First-principles data

B20 GaPd
functional: DFT (r2SCAN)
C_V at 50 K: 17.0 J/(mol K)
C_V at 100 K: 35.2 J/(mol K)
C_V at 200 K: 45.4 J/(mol K)
C_V at 298 K: 47.8 J/(mol K)
C_V at 600 K: 49.4 J/(mol K)
C_V at 1000 K: 49.6 J/(mol K)